DFT results

## glassy O0.6667Hf0.1667Si0.1667, O vacancy (VO), averaged over sites
DFT-HSE06 results
remark: this method missed its lab check; a learned potential made the glass
vertical CTL (+1 → +2) vs. VBM: 0.89 eV
unrelaxed charge transition level, energy below E_CBM, +1 → +2 in the +1 geometry: 5.05 eV
vertical CTL (+1 → 0) vs. VBM: 4.94 eV
unrelaxed charge transition level, energy below E_CBM, +1 → 0 in the +1 geometry: 1.00 eV
vertical CTL (0 → +1) vs. VBM: 0.71 eV
unrelaxed charge transition level, energy below E_CBM, 0 → +1 in the 0 geometry: 5.23 eV

## glassy O0.75W0.25, Ce-for-W substitution (CeW), averaged over sites
DFT-HSE06 results
remark: this method missed its lab check; a learned potential made the glass; only 3 of 6 sites gave a value
vertical CTL (-1 → -2) vs. VBM: 3.12 eV
unrelaxed charge transition level, energy below E_CBM, -1 → -2 in the -1 geometry: 0.73 eV